According to MACE-MPA-0 (machine-learned potential), ZrMoSi4 (space group F222) has a volume of the conventional unit cell of 360.7 Å³ and a number of formula units Z of 4.
According to r²SCAN, cubic Sc7CaO8 (space group Fm-3m) has a volume of the conventional unit cell (64 atoms) of 719.4 Å³ and a volume per atom of 11.24 Å³.
According to r²SCAN, orthorhombic NbPb2AlO6 (space group Pmm2) has a volume of the conventional unit cell (10 atoms) of 123.4 Å³ and a volume per atom of 12.34 Å³.
At the PET-OMat-S (machine-learned potential) level, cubic Si3As4 (space group I-43d) shows a volume of the conventional unit cell (Z = 4) of 607.3 Å³.
According to GGA-PBEsol, RbBaCl3 (space group P4/mbm) has a volume of the conventional unit cell of 376.7 Å³, a number of atoms in the cell of 10 and a volume per atom of 37.67 Å³.
At the GGA-PBEsol level, PuSb2 (space group Cmce) shows a volume of the conventional unit cell (24 atoms) of 623.9 Å³.
At the GGA-PBE level, rock-salt tin telluride shows a volume of the conventional unit cell (8 atoms) of 261.4 Å³.
At the rev-vdW-DF2 level, orthorhombic molybdenum trioxide (space group Cmcm) shows a volume of the conventional unit cell (16 atoms) of 203.6 Å³ and a volume per atom of 12.72 Å³.
According to GGA-PBEsol, orthorhombic Ga2IrSc (space group Cmcm) has a volume of the conventional unit cell of 262.8 Å³ and a number of formula units Z of 4.
According to r²SCAN, cubic IrOsPa6Ba2 (space group Fm-3m) has a volume of the conventional unit cell of 1289 Å³, a number of formula units Z of 4 and a volume per atom of 32.23 Å³.
At the HISS level, trigonal AlIn5N4As2 (space group P3m1) shows a volume of the conventional unit cell (12 atoms) of 214.2 Å³ and a volume per atom of 17.85 Å³.
According to PET-OMat-S (machine-learned potential), SrFeO6I (space group P312) (remark: not the ground state) has a volume of the conventional unit cell (9 atoms) of 129.3 Å³.
According to GGA-PBEsol, orthorhombic FeCo (space group Cmmm) has a volume of the conventional unit cell (4 atoms) of 44.12 Å³.
According to GGA-PBE, MnP-type palladium monosilicide (space group Pnma) has a volume of the conventional unit cell of 120.4 Å³ and a number of atoms in the cell of 8.
At the GGA-PBEsol level, rhombohedral BiLi2RbCl6 (space group R-3) shows a volume of the conventional unit cell (hexagonal axes, 30 atoms) of 876.6 Å³ and a volume per atom of 29.22 Å³.
At the r²SCAN level, ThMgNi4 (space group F-43m) shows a volume of the conventional unit cell (24 atoms) of 349.7 Å³.
According to GGA-PBEsol, ZnSnSiO5 (space group C2/c) has a volume of the conventional unit cell of 399.7 Å³ and a number of formula units Z of 4.
At the LDA level, Cd2NH (space group R-3m) shows a volume of the conventional unit cell (hexagonal axes) of 151.9 Å³ and a number of atoms in the cell of 12.
At the r²SCAN level, orthorhombic HfScC (space group Pnma) shows a volume of the conventional unit cell of 201.6 Å³ and a number of atoms in the cell of 12.
According to GGA-PBEsol, orthorhombic ordered Co2Si0.25Ge0.75 (space group Imm2) has a volume of the conventional unit cell (24 atoms) of 261.6 Å³.
According to HSE, rhombohedral calcium carbonate (space group R32) has a volume of the conventional unit cell (hexagonal axes, Z = 3) of 189.2 Å³.
At the HSE level, CuHgInTe3 (space group I-42d) shows a volume of the conventional unit cell (Z = 8) of 1542 Å³.
At the r2SCAN+rVV10 level, Rb2NaGaSb2 (space group Ibam) shows a volume of the conventional unit cell of 817.9 Å³, a number of atoms in the cell of 24 and a volume per atom of 34.08 Å³.
According to HSE, orthorhombic Li2KF3 (space group Immm) has a volume of the conventional unit cell (12 atoms) of 139.6 Å³ and a volume per atom of 11.64 Å³.
At the BLYP level, tetragonal dinickel boride (space group I4/mcm) shows a volume of the conventional unit cell (Z = 4) of 110.5 Å³.
At the PET-OMat-S (machine-learned potential) level, Ti2Ru3Ga (space group P4/mmm) shows a volume of the conventional unit cell of 86.23 Å³ and a number of formula units Z of 1.
At the r2SCAN+rVV10 level, orthorhombic CH2N5Rb (space group Pnma) shows a volume of the conventional unit cell (Z = 4) of 437.8 Å³.
According to HSE, cubic La3CdO (space group Pm-3m) has a volume of the conventional unit cell of 131.9 Å³, a number of atoms in the cell of 5 and a volume per atom of 26.38 Å³.
At the PBEsol+SOC level, cubic ZnAuZrMg (space group F-43m) shows a volume of the conventional unit cell of 282.8 Å³, a number of atoms in the cell of 16 and a volume per atom of 17.68 Å³.
According to PET-OMat-S (machine-learned potential), monoclinic Al6As4SbP (space group Cm) has a volume of the conventional unit cell of 577.8 Å³ and a number of atoms in the cell of 24.
At the GGA-PBEsol level, monoclinic Mg3Sr3SeTeS4 (space group C2) shows a volume of the conventional unit cell of 1142 Å³ and a number of atoms in the cell of 48.
According to r²SCAN, Ta3Nb4VC5N3 (space group Cm) has a volume of the conventional unit cell (32 atoms) of 351.8 Å³.